compound	space group	functional	result
Mg3In6Ga2	I4/mmm	r²SCAN	energy above the convex hull 82 meV atom⁻¹; cohesive energy E_c 2.32 eV per atom; density of states at the Fermi energy 0.31 per eV per atom; bare linear specific-heat coefficient γ_b 8.0 mJ/(mol K²); crystal density 5.59 g/cm³
Cu2ZnSnTe2Se2	Fmm2	r2SCAN+rVV10	energy above the convex hull 46 meV atom⁻¹; cohesive energy E_c 3.31 eV per atom; density of states at the Fermi energy 0.04 per eV per atom; bare linear specific-heat coefficient γ_b 0.72 mJ/(mol K²); crystal density 5.91 g/cm³; formation enthalpy with spin-orbit coupling -0.328 eV per atom